Calculated properties

ordered Sc2SbTe0.5Se0.5 (space group P2/m)
functional: r²SCAN
average QTAIM charge of Sc: 1.57 e
average QTAIM charge of Sb: -1.68 e
average QTAIM charge of Te: -1.42 e
average QTAIM charge of Se: -1.51 e

CdRh2Se4 (space group C2/m)
functional: SevenNet-l3i5 (machine-learned potential)
B0: 56 GPa

Mg3Ga2Al2 (space group Immm)
functional: r²SCAN
formation energy: -0.06 eV/atom

(001) PbMo3Te3 surface (space group Imma)
functional: r2SCAN+rVV10
workfunction: 4.76 eV

CeVO4Cl (space group C2/m), at T = 300 K
functional: r²SCAN
phonon frequency below which 50% of the heat is carried for a grain size of 100 nm: 60 cm^-1
phonon frequency below which 90% of the heat is carried for a grain size of 100 nm: 315 cm^-1

trigonal PtSe2(0001)/cubic SrTe(100) interface
functional: r2SCAN+rVV10
remark: this method failed a lab check: work of separation
separation work: 0.39 J m⁻²

Hf2Nb2Al3 (space group P6/mmm)
functional: r²SCAN
remark: metallic, and in good metals electrons carry most of the heat
κe (Wiedemann–Franz, 300 K): 14 W/m·K
ratio of bulk to shear moduli (K/G): 1.44
longitudinal speed of sound: 5.76 km s⁻¹
shear wave velocity: 3.46 km s⁻¹
Debye-averaged speed of sound: 3.82 km s⁻¹
Debye temperature θD: 436 K
minimal lattice thermal conductivity (k_min): 1.0 W/m·K

zircon-type hafnium(IV) silicate, Mg_i center, under the most favorable growth conditions for the defect
functional: r2SCAN with HSE06 band edges
remark: further charges may be stable
formation energy at the VBM for charge state +2: -5.29 eV

PtGa15Ge4Sb8Te4 (space group Cm)
functional: r2SCAN+rVV10
shear modulus G: 28 GPa
Young's modulus: 73 GPa

Sr3Mg4Au4 (space group Immm)
functional: r²SCAN
volume-normalised absorption cross-section of a small spherical particle in water over 400–700 nm: 28 μm²/μm³
volume-normalised absorption cross-section of a small spherical particle in water over 700–1350 nm: 3.9 μm²/μm³

SrLu2F8 (space group C2/m)
functional: r²SCAN
electric field gradient Vzz at Sr: 3.54 ×10²¹ V/m²
EFG asymmetry (Sr): 0.36
magnitude of CQ(Sr): 26.1 MHz
frequency of the uppermost Sr NQR line: 4.30 MHz
electric field gradient Vzz at Lu: 10.5 ×10²¹ V/m²
EFG asymmetry (Lu): 0.05

LiAlSe2 (space group Pna21), electrons
functional: HSE06+SOC
maximum power factor per unit relaxation time (PF/τ) for Seebeck magnitudes ≥ 100 μV/K at 300 K: 18 ×10¹⁰ W/(m K² s)

ScMg2 (space group P-3m1), H_i center
functional: r²SCAN
remark: in a cell of 18 atoms
H–host binding energy for a single guest atom: 1.04 eV
effective volume of one added hydrogen atom: 3.4 Å^3

Li6Nb2O7 (space group P-1), O vacancy, site 2i at 0.0 0.48 0.23, in the growth that favours it most
functional: r2SCAN with HSE06 band edges
remark: further charges may be stable; By its imaginary polar vibration the perfect crystal would distort at 0 K, and these numbers are for the undistorted form
formation energy at the VBM for charge state +2: 0.13 eV
formation energy at the VBM for charge state 0: 1.40 eV
formation energy at the VBM for charge state -1: 2.42 eV
formation energy at the VBM for charge state -2: 4.43 eV

TaAu5 (space group C2/m)
functional: GGA-PBEsol
softest optical mode frequency at q = 0 (negative if unstable): 56.94 cm^-1

Cu2MgSiSe2S2 (space group Fmm2), V_Se center
functional: r2SCAN with HSE06 band edges
emission linewidth at 300 K for electron capture by the +2 charge state: 0.32 eV

Ba3LaTl4 (space group P4/mmm), (103) surface
functional: r²SCAN
surface energy γ: 0.57 J m⁻²

trirutile magnesium ditantalate, Cl_O center, Wyckoff position 4f (0.31, 0.31, 0), growth conditions most favorable for the defect
functional: r2SCAN with HSE06 band edges
remark: further charges may be stable
formation energy at the VBM for charge state +1: -1.73 eV
formation energy at the VBM for charge state -1: 7.00 eV

La2HfN2S2 (space group I4/mmm)
functional: r²SCAN
VB1–VB2 splitting: 0.00 eV

C10H6CaN4O4 (space group I41/amd)
functional: r2SCAN+rVV10
linear pressure coefficient of Eg: -40.4 meV/GPa
calculated derivative of the band gap with respect to ln V: 1.21 eV
calculated derivative of the smallest direct gap with respect to ln V: 1.22 eV
bulk modulus −V(∂P/∂V): 30.0 GPa

Zr3S3Se2Te (space group Cm), sheet, 2 layers
functional: LDA
remark: doubtful
workfunction: 5.28 eV

SrLaGe (space group Pnma)
functional: r²SCAN
electric field gradient Vzz at Sr: -1.41 ×10²¹ V/m²
EFG asymmetry (Sr): 0.65
magnitude of CQ(Sr): 10.4 MHz
frequency of the uppermost Sr NQR line: 1.67 MHz
electric field gradient Vzz at La: 9.31 ×10²¹ V/m²
EFG asymmetry (La): 0.40

BaCu3Mn4O12 (space group Im-3)
functional: r2SCAN+U
calculated band-gap energy: 0.00 eV

I-42d CuGaSe2(110) on F-43m BP(110)
functional: r2SCAN+rVV10 with HSE06 band edges
valence band discontinuity ΔEv (positive if higher in the film): -0.177 eV
conduction band discontinuity ΔEc (positive if higher in the film): -0.764 eV